Calculations on Rb2Cu(H2P2O7)2·2H2O (space group P-1) with HSE06 yield a maximum magnitude of the atomic-sphere moment μ(Cu) of 0.81 Bohr magnetons.

Calculations on hexagonal Cr₃Mg₂O₈ (space group P6₃mc, no. 186) with HSE06 yield a maximum magnitude of the atomic-sphere moment μ(Cr) of 1.76 Bohr magnetons and a maximum magnitude of the atomic-sphere moment μ(O) of 0.14 Bohr magnetons.

With HSE06, we obtain for orthorhombic FeNiFrF₆ (space group Imma, no. 74) a maximum magnitude of the atomic-sphere moment μ(Fe) of 4.11 Bohr magnetons, a maximum magnitude of the atomic-sphere moment μ(Ni) of 1.75 Bohr magnetons and a maximum magnitude of the atomic-sphere moment μ(F) of 0.14 Bohr magnetons.

With HSE06, we obtain for MgIr2O6 (space group P42/mnm) a maximum magnitude of the atomic-sphere moment μ(Ir) of 0.74 Bohr magnetons.